Computed values

* zinc manganese iron oxide Zn3MnFe8O16 (P-4m2): r²SCAN+U isochoric heat capacity (50 K) 56 J/(mol K), isochoric heat capacity (100 K) 196 J/(mol K), isochoric heat capacity (200 K) 426 J/(mol K), isochoric heat capacity (298 K) 543 J/(mol K), isochoric heat capacity (600 K) 652 J/(mol K), isochoric heat capacity (1000 K) 680 J/(mol K)
* vanadium nickel germanide VNi15Ge4 (P4/mmm): r²SCAN energy above hull 0.0 meV/atom, cohesive energy 4.74 eV/atom, states at Fermi level 0.26 per eV per atom, unenhanced Sommerfeld coefficient 12.4 mJ/(mol K²), density 9.23 g/cm³
* Co-Ir-Pd compound CoIr2Pd3 (R32), on the lattice of CoNi2Pd3: PBEsol+DMFT electronic heat capacity coefficient γ 34.464 mJ/(mol K²)
* ScMg4Zr (Pmmm): r²SCAN energy above hull 80 meV/atom, cohesive energy 2.72 eV/atom, states at Fermi level 0.87 per eV per atom, unenhanced Sommerfeld coefficient 12.36 mJ/(mol K²), density 2.84 g/cm³